First-principles data

At the r2SCAN meta-GGA level, SrPdAuAl2 (space group P4/nmm, no. 129) shows an interband ε2 at 3 eV of 4.0 and an interband ε2 at 5 eV of 4.6.
According to r2SCAN meta-GGA, TaW2MoB4 (space group Pmm2) has an interband ε2 at 0.5 eV of 71, an interband ε2 at 0.75 eV of 59, an interband ε2 at 1 eV of 45, an interband ε2 at 1.25 eV of 34, an interband ε2 at 1.5 eV of 28 and an interband ε2 at 2 eV of 17.
At the r2SCAN+rVV10 level, TaWTe4 (space group Cm) shows an interband ε2 at 0.5 eV of 17, an interband ε2 at 0.75 eV of 19, an interband ε2 at 1 eV of 18, an interband ε2 at 1.25 eV of 13, an interband ε2 at 1.5 eV of 10 and an interband ε2 at 2 eV of 8.9.
According to r2SCAN meta-GGA, Rh2PtZn8 (space group Immm) has an interband ε2 at 0.5 eV of 75, an interband ε2 at 0.75 eV of 52, an interband ε2 at 1 eV of 32, an interband ε2 at 1.25 eV of 20, an interband ε2 at 1.5 eV of 16 and an interband ε2 at 2 eV of 17.